First-principles data

Ca₂MgO₃ (space group P-3m1), neutral V_{Ca} defect, Ca-rich
functional: r²SCAN
unrelaxed formation energy: 10.17 eV

C18H11N3O2 (space group P1)
functional: r²SCAN+rVV10
energy above hull: 413 meV/atom
cohesive energy: 5.32 eV/atom
density: 1.45 g/cm³